DFT results

Task: estimate the LDA result for TaMnPt2 (I4/mmm).
Answer: volume of the conventional unit cell (Z = 2) 114.2 Å³ and volume per atom 14.28 Å³

Task: estimate the GGA-PBEsol result for YGaGe2 (P4/mmm).
Answer: volume of the conventional unit cell 76.18 Å³ and number of atoms in the cell 4

Q: What does MACE-MPA-0 (machine-learned potential) give for D0a MoNi3?
A: The volume of the conventional unit cell is 95.82 Å³, the number of formula units Z is 2 and the volume per atom is 11.98 Å³.

Q: What does r²SCAN+rVV10 give for Bi2Sc2HfSnO12 (Cmm2)?
A: The volume of the conventional unit cell is 454.7 Å³ and the number of formula units Z is 2.

Task: estimate the r²SCAN result for NiC2N4H2 (Pnnm).
Answer: volume of the conventional unit cell (18 atoms) 181.3 Å³ and volume per atom 10.07 Å³

Q: What does r²SCAN give for NaCa3Zr4N8 (sodium calcium zirconium nitride) (R-3m)?
A: The volume of the conventional unit cell (hexagonal axes, Z = 3) is 635.5 Å³ and the volume per atom is 13.24 Å³.

Task: estimate the PET-MAD-S 1.6 (machine-learned potential) result for TaNb5Cd3Ag intermetallic (Amm2).
Answer: volume of the conventional unit cell 374.3 Å³ and number of atoms in the cell 20

Q: What does SevenNet-l3i5 (machine-learned potential) give for ScPd2Si2 (I4/mmm)?
A: The volume of the conventional unit cell (10 atoms) is 164.2 Å³ and the volume per atom is 16.42 Å³.